Calculated properties

We ran Boltzmann equation in PET-MAD, on a structure that the potential relaxed and DFT didn't on rhombohedral LiCu₃Ge₂O₆ (R3̄c, #167) (temperature: 300) and found that its lattice thermal conductivity in its worst direction at 300 K by the Boltzmann equation in a learned potential is 13.46 W/(m K), its mean lattice thermal conductivity with one isotope of each element at 300 K by the Boltzmann equation in a learned potential is 15.68 W/(m K) and its mean width of the phonons, as a share of their frequency, at 300 K by the Boltzmann equation in a learned potential is 1.93 %.